Computed values

MACE-MPA-0 (machine-learned potential) predicts that Ti2CuAl [P4/mmm] has a bulk elastic modulus of 124 GPa. r2SCAN gives CaSiB₃ [P4/mbm] a bulk elastic modulus of 124 GPa.